Simulation summary

* MnSe [Cmc2₁]: PBE+U total magnetic moment per formula unit 0.00 μB